DFT results

At the r²SCAN level, Sc2Zr (C2/c) shows an enthalpy of formation of 0.01 eV/atom.
According to rev-vdW-DF2, VSiSe (P4/nmm, no. 129) has an enthalpy of formation of -0.48 eV/atom.
At the HSE06+SOC level, holes in Hg2CdZnS4 (I-42m) shows a maximum S²σ/τ at 300 K for abs(S) ≥ 100 μV/K of 12 ×10¹⁰ W/(m K² s).
According to HSE, Ge on Al's site next to a vacancy of O in alpha-Al2O3 (R-3c) (remark: Ge_Al–v_O can rearrange into a lower defect) has an ε(-/2-) − E<sub>v</sub> of 6.66 eV and an E<sub>c</sub> − ε(-/2-) of 1.44 eV.
At the r²SCAN level, In<sub>4</sub>As<sub>3</sub>Sb (P3m1, no. 156) shows a V/N of 30.2 Å3/atom.
At the r²SCAN level, Li<sub>2</sub>CdHfF<sub>8</sub> (I-4, no. 82) shows an electron DOS effective mass of 0.74 m_e, a conduction-band effective DOS at 300 K of 1.6e+19 cm⁻³, an energy separation to the next conduction band of 1.01 eV, a valence-band hole effective mass of 17 m_e, a hole DOS mass m<sub>dh</sub> of 37 m_e and a valence band effective density of states N<sub>v</sub> at 300 K of 5.7e+21 cm⁻³.
According to MACE-MPA-0 (machine-learned potential), Ir<sub>8</sub>Ni<sub>3</sub> (C2/m, no. 12) has a bulk modulus K of 348 GPa.
At the SevenNet-0 (machine-learned potential) level, ZrNiSi<sub>2</sub> (Pmn2<sub>1</sub>, no. 31) (remark: without LO-TO splitting) shows a highest optical phonon frequency at Γ of 374 1/cm.
According to r²SCAN, Mg<sub>3</sub>Si<sub>6</sub>As<sub>8</sub> (P4<sub>3</sub>32, no. 212) has a V/N of 23.3 Å3/atom.
According to r²SCAN+SOC, Ir<sub>2</sub>S<sub>3</sub> (Pbcn, no. 60) (remark: The undoped crystal's own electrons and holes change the coefficient by 10 μV/K or more up to 10¹⁸ per cm³ at 900 K, and the second set's often at heavier doping and lower temperature too. Those values hang on the gap, and on giving electrons and holes the same relaxation time. r2SCAN usually makes a gap too narrow) has a relaxation-time-normalized electrical conductivity of the undoped crystal at 600 K of 0.00043 ×10¹⁸ per Ω m s and a relaxation-time-normalized electrical conductivity of the undoped crystal at 900 K of 0.023 ×10¹⁸ per Ω m s.
At the r²SCAN+rVV10 level, glassy Zn<sub>0.35</sub>In<sub>0.26</sub>Si<sub>0.26</sub>Hf<sub>0.13</sub>O<sub>1.52</sub> (remark: a learned potential made the glass) shows a mean Born effective charge of hafnium of 4.75 e, a mean Born effective charge of indium of 3.23 e, a mean Born effective charge of oxygen of -2.02 e, a mean Born effective charge of silicon of 3.29 e and a mean Born effective charge of zinc of 2.17 e.
At the r²SCAN level, Pd<sub>4</sub>Te (Fdd2, no. 43) shows an ε<sub>2</sub>^inter(3 eV) of 12 and an ε<sub>2</sub>^inter(5 eV) of 5.6.
According to HSE06+SOC, HfSnS3 (Pnma) has an undoped a-axis Seebeck coefficient at 900 K of 768 μV K⁻¹, a Seebeck coefficient S<sub>b</sub> of the undoped material at 900 K of -601 μV K⁻¹ and a thermoelectric power of the undoped crystal parallel to the c axis at 900 K of 759 μV K⁻¹.
At the r²SCAN level, SnIrS (P2<sub>1</sub>/c, no. 14) (temp. 300 K) shows a κ<sub>lat</sub> of 10 W/m-K, a monoisotopic lattice thermal conductivity of 10 W/m-K, a lattice thermal conductivity at a grain size of 100 nm of 5.1 W/m-K, a phonon thermal diffusivity D<sub>ph</sub> of 5.0 mm²/s, a constant-volume heat capacity of 2.01 MJ/(m³ K) and a heat-capacity-weighted mean anharmonic linewidth relative to frequency (%) of 0.57.
According to r²SCAN+rVV10, K4Ru2OCl10 (I4/mmm) (at 300 K) has a κ<sub>lat</sub> of 0.55 W/m-K, a monoisotopic lattice thermal conductivity of 0.56 W/m-K, a lattice thermal conductivity at a grain size of 100 nm of 0.49 W/m-K, a phonon thermal diffusivity D<sub>ph</sub> of 0.36 mm²/s and a constant-volume heat capacity of 1.54 MJ/(m³ K).
At the r²SCAN with HSE06 band edges level, a Zn monovacancy in ZnSnF<sub>6</sub> (R-3, no. 148) shows a number of unpaired electrons (q = 0) of 0.00, a number of unpaired electrons (q = -1) of 1 and a number of unpaired electrons (q = -2) of 0.00.